crystal	method	remark	result
β-(In0.125Ga0.875)2O3–β-AlGaO3 heterointerface, coherently strained to (−201)-oriented β-Ga2O3	a dielectric-dependent hybrid + spin-orbit coupling	this method failed a lab check: barrier for holes	valence band discontinuity ΔE_v (positive if higher in the first layer) 0.298 eV
LaScO3/BiLuO3 on BiLuO3(001)	a dielectric-dependent hybrid + spin-orbit coupling	-	valence band discontinuity ΔE_v (positive if higher in the first layer) -0.865 eV; calculated energy gap of the first layer 5.973 eV; calculated energy gap of the second layer 3.557 eV
InP/MgS0.625Se0.375 on InP(110)	HSE06 + spin-orbit coupling	-	valence band discontinuity ΔE_v (positive if higher in the first layer) 1.447 eV; calculated energy gap of the first layer 1.384 eV; calculated energy gap of the second layer 3.582 eV
In0.1875Al0.1875Ga0.625N–gallium nitride heterointerface, coherently strained to (10−10)-oriented GaN	HSE06 + spin-orbit coupling	this method failed a lab check: barrier for holes	valence band discontinuity ΔE_v (positive if higher in the first layer) -0.009 eV
In0.5625Al0.25Ga0.1875P–In0.4375Al0.3125Ga0.25P heterointerface, coherently strained to (110)-oriented GaAs	HSE06 + spin-orbit coupling	-	valence band discontinuity ΔE_v (positive if higher in the first layer) 0.079 eV
lead hafnate–Ca0.5Pb0.5Zr0.75Hf0.25O3 heterointerface, coherently strained to (001)-oriented PrScO3	a dielectric-dependent hybrid + spin-orbit coupling	-	valence band discontinuity ΔE_v (positive if higher in the first layer) -0.224 eV; calculated energy gap of the first layer 3.424 eV; calculated energy gap of the second layer 4.422 eV
HgCdS (50% Hg)–indium phosphide heterointerface, coherently strained to (110)-oriented InP	HSE06 + spin-orbit coupling	-	valence band discontinuity ΔE_v (positive if higher in the first layer) -0.413 eV; calculated energy gap of the first layer 1.16 eV; calculated energy gap of the second layer 1.38 eV
YInO3/YGaO3 on SrTiO3(001)	a dielectric-dependent hybrid + spin-orbit coupling	-	valence band discontinuity ΔE_v (positive if higher in the first layer) 0.426 eV; calculated energy gap of the first layer 4.898 eV; calculated energy gap of the second layer 5.972 eV